Simulation summary

## ZnIn4SiN6 (Cm)
SevenNet-0 (machine-learned potential) results
unit-cell volume (Z = 2): 339.8 Å³

## KPtS6I (P-31c)
PBEsol results
unit cell volume: 483.8 Å³
number of formula units Z: 2
volume per atom: 26.88 Å³

## Ni3Sr2 (P-3m1, trigonal)
OFR2 results
conventional cell volume (Z = 1): 122.3 Å³

## SiGe (P3m1, trigonal)
GFN1-xTB (tight binding) results
cell volume: 138.3 Å³
number of formula units Z: 3

## In2S2Te (Immm, orthorhombic)
WC results
unit-cell volume (Z = 2): 274.8 Å³

## MoTi3 (Immm, orthorhombic)
r2SCAN results
volume of the conventional unit cell: 133.0 Å³
number of formula units Z: 2
volume per atom: 16.62 Å³

## BSeS (P-1)
LDA results
volume of the unit cell (Z = 2): 123.6 Å³

## Hg3Cd2S5 (R3m)
r²SCAN+rVV10 results
unit cell volume (hexagonal axes): 712.7 Å³
number of formula units Z: 3

## IrNaS2 (P-3m1, trigonal)
PBEsol results
cell volume V: 71.20 Å³
number of atoms in the cell: 4

## Ni2MgO3 (Immm, orthorhombic)
MACE-MPA-0 (machine-learned potential) results
remark: not the ground state
volume of the conventional unit cell (12 atoms): 115.5 Å³
volume per atom: 9.624 Å³

## B2 AlSc (Pm-3m, cubic)
HSE06 results
unit cell volume (Z = 1): 38.16 Å³
volume per atom: 19.08 Å³

## TaCo3CuAs4 (Pm)
r²SCAN+rVV10 results
cell volume V: 1002 Å³
number of atoms in the cell: 72

## Ni2Pt5Ge4 (P3m1, trigonal)
PBEsol results
unit cell volume: 166.9 Å³
number of formula units Z: 1
volume per atom: 15.17 Å³

## MgCaF4 (P2_1/c, monoclinic)
r2SCAN results
cell volume V: 295.9 Å³
number of formula units Z: 4
volume per atom: 12.33 Å³

## ZrO2 (P42/nmc)
rigid-ion Morse (force field) results
remark: doubtful
conventional cell volume: 66.05 Å³
number of formula units Z: 2
volume per atom: 11.01 Å³

## LiHSe (R3m)
PBEsol results
unit-cell volume (hexagonal axes): 135.6 Å³
number of formula units Z: 3

## Zr3N2O3 (Cmcm)
r2SCAN results
unit cell volume: 458.7 Å³
number of atoms in the cell: 32

## TaAl4 (I4/m)
HISS+SOC results
volume of the conventional unit cell: 160.2 Å³
number of atoms in the cell: 10

## CsTiBr3 (P63/mmc)
PBEsol results
unit cell volume (10 atoms): 299.8 Å³

## YKOS (Pmm2, orthorhombic)
PBE results
unit cell volume: 108.6 Å³
number of formula units Z: 1

## CuPtRuTa (Pmmm, orthorhombic)
r2SCAN results
unit-cell volume (Z = 1): 57.46 Å³

## AuAgSr2PSb (Cm, monoclinic)
HSE06 results
cell volume V: 624.4 Å³
number of formula units Z: 4

## L21 Co2MnGe
r2SCAN results
volume of the conventional unit cell (16 atoms): 183.9 Å³

## durangite (NaAlAsO4F)
r2SCAN results
conventional cell volume: 353.6 Å³
number of atoms in the cell: 32

## Fe2IrZn (P4/mmm)
PBEsol results
volume of the conventional unit cell: 50.23 Å³
number of atoms in the cell: 4
volume per atom: 12.56 Å³

## Ni2GeSi (Pmc21)
PBEsol results
unit-cell volume (8 atoms): 100.0 Å³

## Pt7ZrSi5Ge3 (Pm, monoclinic)
PBEsol results
cell volume V: 252.6 Å³
number of formula units Z: 1

## HfZr2TiS2O6 (C2)
PBEsol results
volume of the unit cell: 391.9 Å³
number of formula units Z: 2
volume per atom: 16.33 Å³

## Zn2STe (P3m1, trigonal)
PET-OMat-S+D3(BJ) (machine-learned potential) results
unit cell volume: 94.94 Å³
number of atoms in the cell: 4

## CuLi2TeS3I (Cm, monoclinic)
PBE results
volume of the unit cell (16 atoms): 388.3 Å³

## Ag2Al7 (P-31m)
EAM (force field) results
unit cell volume (9 atoms): 149.9 Å³

## cubic perovskite SrFeO3 (Pm-3m)
MACE-MPA-0 (machine-learned potential) results
conventional cell volume (5 atoms): 60.29 Å³